TiSnSi₂O₈ (P3m1) was studied in rigid-ion Morse (force field), where its cell volume V (12 atoms) equals 254.9 Å³. Within PET-OMAD-S (machine-learned potential), SnCd4S4Se (I-4m2) is found to have a cell volume V (Z = 2) of 539.0 Å³.